Simulation summary

According to PBEsol, scandium(III) sulfide (Sc2S3) (space group Immm) has a minimum optical phonon frequency ω_min at the Γ point (imaginary modes negative) of 117.2 cm^-1, a mean coefficient of linear thermal expansion at T = 300 K of 9.946 ×10⁻⁶ K⁻¹, an average Grüneisen parameter at 300 K of 0.971, a heat capacity Cp at 300 K of 113.10 J/(mol K) and an absolute entropy at 298.15 K of 133.50 J/(mol K). In experiments on Sc2S3 (Fddd), the standard entropy is 29.5 cal/(mol K) (298 K).
At the PBEsol level, CdPd₂Zr (space group Fm-3m) shows a minimum optical phonon frequency ω_min at the Γ point (imaginary modes negative) of 102.2 cm^-1, a mean coefficient of linear thermal expansion at T = 300 K of 11.83 ×10⁻⁶ K⁻¹, an average Grüneisen parameter at 300 K of 2.297, a heat capacity Cp at 300 K of 100.92 J/(mol K) and an absolute entropy at 298.15 K of 165.72 J/(mol K).
According to r2SCAN, NiSbAs (space group P2₁/c) has a minimum optical phonon frequency ω_min at the Γ point (imaginary modes negative) of 62.25 cm^-1, a mean coefficient of linear thermal expansion at T = 300 K of 9.686 ×10⁻⁶ K⁻¹, an average Grüneisen parameter at 300 K of 1.486, a heat capacity Cp at 300 K of 72.12 J/(mol K) and an absolute entropy at 298.15 K of 98.16 J/(mol K).
At the r2SCAN level, lanthanum oxytelluride (La2O2Te) (space group I4/mmm) shows a minimum optical phonon frequency ω_min at the Γ point (imaginary modes negative) of 72.69 cm^-1, a mean coefficient of linear thermal expansion at T = 300 K of 11.51 ×10⁻⁶ K⁻¹, a linear thermal expansion coefficient perpendicular to the c axis at 300 K of 11.68 ×10⁻⁶ K⁻¹, a linear thermal expansion coefficient parallel to the c axis at 300 K of 11.15 ×10⁻⁶ K⁻¹, an average Grüneisen parameter at 300 K of 1.499 and a heat capacity Cp at 300 K of 112.95 J/(mol K).
According to PET-OMAD-S (machine-learned potential), TaIrSn (space group F-43m) has a minimum optical phonon frequency ω_min at the Γ point (imaginary modes negative) of 159.1 cm^-1, a mean coefficient of linear thermal expansion at T = 300 K of 6.208 ×10⁻⁶ K⁻¹, an average Grüneisen parameter at 300 K of 1.829, a heat capacity Cp at 300 K of 72.27 J/(mol K) and an absolute entropy at 298.15 K of 107.94 J/(mol K).
At the PBEsol level, InHgSbSe (space group R3m) shows a minimum optical phonon frequency ω_min at the Γ point (imaginary modes negative) of 23.61 cm^-1, a heat capacity Cp at 300 K of 97.48 J/(mol K) and an absolute entropy at 298.15 K of 189.36 J/(mol K).
According to PBEsol, InAlTe3 (space group R3c) has a minimum optical phonon frequency ω_min at the Γ point (imaginary modes negative) of 46.92 cm^-1, a mean coefficient of linear thermal expansion at T = 300 K of 11.80 ×10⁻⁶ K⁻¹, an average Grüneisen parameter at 300 K of 1.323, a heat capacity Cp at 300 K of 122.15 J/(mol K) and an absolute entropy at 298.15 K of 214.05 J/(mol K).
According to PBEsol, AlN (space group P42/mnm) has a minimum optical phonon frequency ω_min at the Γ point (imaginary modes negative) of 142.6 cm^-1, a mean coefficient of linear thermal expansion at T = 300 K of 2.867 ×10⁻⁶ K⁻¹, an average Grüneisen parameter at 300 K of 0.691, a heat capacity Cp at 300 K of 30.72 J/(mol K) and an absolute entropy at 298.15 K of 21.16 J/(mol K). In the lab, AlN (P63mc) shows a heat capacity of 30.4 J/(mol K) (ceramic, 98-99.8% purity). In the lab, AlN (hexagonal, P63mc) shows a linear thermal expansion coefficient of 4.2 10⁻⁶/K and a standard entropy of 20 J/(mol K) (298.15 K).
At the r2SCAN level, AlGa₃BAs₅ (space group Imm2) shows a minimum optical phonon frequency ω_min at the Γ point (imaginary modes negative) of 61.47 cm^-1, a mean coefficient of linear thermal expansion at T = 300 K of 5.248 ×10⁻⁶ K⁻¹, an average Grüneisen parameter at 300 K of 0.726, a heat capacity Cp at 300 K of 222.8 J/(mol K) and an absolute entropy at 298.15 K of 289.1 J/(mol K).
At the r2SCAN level, Cd₂Be₂SeTe₃ (space group Fmm2) shows a minimum optical phonon frequency ω_min at the Γ point (imaginary modes negative) of 63.48 cm^-1, a mean coefficient of linear thermal expansion at T = 300 K of 7.932 ×10⁻⁶ K⁻¹, an average Grüneisen parameter at 300 K of 0.878, a heat capacity Cp at 300 K of 183.92 J/(mol K) and an absolute entropy at 298.15 K of 288.32 J/(mol K).
At the PET-OMAD-S (machine-learned potential) level, Cu₃Pt (space group I4/mmm) shows a minimum optical phonon frequency ω_min at the Γ point (imaginary modes negative) of 88.85 cm^-1, a mean coefficient of linear thermal expansion at T = 300 K of 13.47 ×10⁻⁶ K⁻¹, an average Grüneisen parameter at 300 K of 2.425, a heat capacity Cp at 300 K of 97.52 J/(mol K) and an absolute entropy at 298.15 K of 138.16 J/(mol K).
According to PBEsol, In₂GaSb₃ (space group P3m1) has a minimum optical phonon frequency ω_min at the Γ point (imaginary modes negative) of 30.18 cm^-1, a mean coefficient of linear thermal expansion at T = 300 K of 6.076 ×10⁻⁶ K⁻¹, an average Grüneisen parameter at 300 K of 0.668, a heat capacity Cp at 300 K of 145.26 J/(mol K) and an absolute entropy at 298.15 K of 255.90 J/(mol K).